Simulation summary

| Crystal | Symmetry | Case | Functional | Remark | Result |
|---|---|---|---|---|---|
| AgHg<sub>2</sub>AlS<sub>4</sub> | I-42m | n-type carriers | r2SCAN + spin-orbit coupling | The undoped crystal's own electrons and holes change the coefficient by 10 μV/K or more up to 10¹⁸ per cm³ at 900 K, and the second set's often at heavier doping and lower temperature too. Those values hang on the gap, and on giving electrons and holes the same relaxation time. r2SCAN usually makes a gap too narrow. HSE06 gives these bands a gap of 1.55 eV | (S²σ/τ)_max at T = 300 K 1.5 ×10¹⁰ W/(m K² s); (S²σ/τ)_max at T = 600 K 4.0 ×10¹⁰ W/(m K² s); (S²σ/τ)_max at T = 900 K 7.3 ×10¹⁰ W/(m K² s) |
| Ba<sub>2</sub>Ta<sub>2</sub>O<sub>7</sub> | Cmcm | n-type carriers | HSE06 + spin-orbit coupling | - | peak relaxation-time-normalized power factor at 300 K with S at least 100 μV K⁻¹ in absolute value 4.8 ×10¹⁰ W/(m K² s) |